DFT results

When cubic BaInO3 (space group #221) is calculated with SOGGA, the cell volume is 73.79 Å³, the number of atoms in the cell is 5 and the volume per atom is 14.76 Å³. When trigonal Ba3Se2Te (space group #164) is calculated with PBEsol, the cell volume V is 223.4 Å³ and the number of atoms in the cell is 6.